Calculated properties

Au5V4N3 (#187) | r²SCAN | unit cell volume (Z = 1) 153.4 Å³